r²SCAN run on A15 Cr3Si finished: density of states at the Fermi level = 0.58 per eV per atom
r²SCAN run on fcc Ru finished: density of states at the Fermi level = 1.05 per eV per atom
r²SCAN run on SrAuO2 in Pmma, #51 finished: density of states at the Fermi level = 0.12 per eV per atom
r²SCAN run on Ta2Zn3Ge in P6_3/mmc, #194 finished: density of states at the Fermi level = 0.25 per eV per atom
r²SCAN run on Zr2NbSe4 in C2/m, #12 finished: density of states at the Fermi level = 0.33 per eV per atom
r²SCAN run on RuRh2Zn in P4/mmm finished: density of states at the Fermi level = 0.57 per eV per atom
r²SCAN run on LaScPt2Si2 in P-3m1 finished: density of states at the Fermi level = 0.34 per eV per atom
r2SCAN+rVV10 run on AuNb2Te4 in C2/m, #12 finished: density of states at the Fermi level = 0.57 per eV per atom
r²SCAN run on PrCd11 in Pm-3m, #221 finished: density of states at the Fermi level = 0.28 per eV per atom
r²SCAN run on PrFe4Sb12 in Im-3 finished: density of states at the Fermi level = 0.21 per eV per atom
r²SCAN run on AmZn5 in P6/mmm, #191 finished: density of states at the Fermi level = 0.41 per eV per atom
r²SCAN run on YMnGe in P4/nmm finished: density of states at the Fermi level = 0.25 per eV per atom
r2SCAN+U run on Sr10Fe10O29 in Pmmm, #47 finished: density of states at the Fermi level = 0.10 per eV per atom
r²SCAN run on YbCu4Ag in F-43m, #216 finished: density of states at the Fermi level = 0.71 per eV per atom
r²SCAN run on SrPdAl2 in Cmcm, #63 finished: density of states at the Fermi level = 0.42 per eV per atom
r²SCAN run on Sr2CaAg6 in P6/mmm finished: density of states at the Fermi level = 0.37 per eV per atom
r²SCAN run on Ba2MnNbS6 in R-3m, #166 finished: density of states at the Fermi level = 0.20 per eV per atom
r²SCAN run on SrBe13 in Fm-3c, #226 finished: density of states at the Fermi level = 0.10 per eV per atom
r²SCAN run on Rh2PtGe4 in C2/m, #12 finished: density of states at the Fermi level = 0.33 per eV per atom
r²SCAN run on La4CoAg3 in P4/mmm, #123 finished: density of states at the Fermi level = 0.86 per eV per atom
r²SCAN run on V13Mn2 in P-1, #2 finished: density of states at the Fermi level = 1.14 per eV per atom
r²SCAN run on Hf2PdZn16 in R3m, #160 finished: density of states at the Fermi level = 0.27 per eV per atom
r²SCAN run on SrYAu in P4/nmm, #129 finished: density of states at the Fermi level = 1.27 per eV per atom
r²SCAN run on BaIn3Sn in Imm2, #44 finished: density of states at the Fermi level = 0.25 per eV per atom
r²SCAN run on CsAg2CeF8 in I422, #97 finished: density of states at the Fermi level = 0.75 per eV per atom
r²SCAN run on AgAl in Pmmn, #59 finished: density of states at the Fermi level = 0.22 per eV per atom
r²SCAN run on Ca6As2NS in P2_1/c, #14 finished: density of states at the Fermi level = 0.20 per eV per atom
r²SCAN run on HfZr2N in Cmc2_1, #36 finished: density of states at the Fermi level = 0.61 per eV per atom
r²SCAN run on LaScRh2Ga2 in P-3m1 finished: density of states at the Fermi level = 0.76 per eV per atom
r²SCAN run on NiPtCu6 in P4/mmm, #123 finished: density of states at the Fermi level = 0.46 per eV per atom
r²SCAN run on Hf2Co7 in Fmmm, #69 finished: density of states at the Fermi level = 0.92 per eV per atom
r²SCAN run on Ba4Ag3Au in Pmm2, #25 finished: density of states at the Fermi level = 0.76 per eV per atom